rock-salt CaSe (space group Fm-3m) (+2.25% uniaxial strain along [001]) was studied in GGA-PBE, where its hole mass (harmonic mean over directions) equals 0.406 m_e, its energy relative to the unstrained cell equals 3.762 meV/atom and its uniaxial stress, positive in tension equals 1.920 GPa.
Within LDA, a two-dimensional (2D) nanosheet of TiSSe (space group P3m1) (1-layer slab) is found to have a cleavage energy of 0.37 J/m².
SnSiP (space group P-3m1) was studied in optB86b-vdW, where its density equals 4.27 g/cm³, its energy above competing phases equals 63 meV/atom and its states at Fermi level equals 0.19 per eV per atom.
titanium(III) chloride (space group R-3c) was studied in GGA-PBE, where its energy of formation equals -1.56 eV per atom. When TiCl3 (phase not stated) is measured, the formation enthalpy is -172.3 kcal/mol (298 K, reduction equilibria).
Within GGA-PBE, MnRh4Ga3 (space group Im-3m) is found to have an energy of formation of -0.60 eV per atom.
Within PBE+D3, 2H-tin(IV) sulfide ((0001) plane strained biaxially by -0.5%) (remark: doubtful) is found to have a hole mass (harmonic mean over directions) of 1.583 m_e.
YZrSb (space group P4/nmm) was studied in r2SCAN+rVV10, where its density equals 6.61 g/cm³, its energy above competing phases equals -36 meV/atom, its cohesive energy equals 5.35 eV/atom and its states at Fermi level equals 0.69 per eV per atom.
Within HSE06 with spin-orbit coupling, wurtzite-kesterite CZGS is found to have an excess of the least direct gap over the band gap by HSE06 with spin-orbit coupling of 0.00 eV and a narrowing of HSE06's band gap by spin-orbit coupling of 0.00 eV.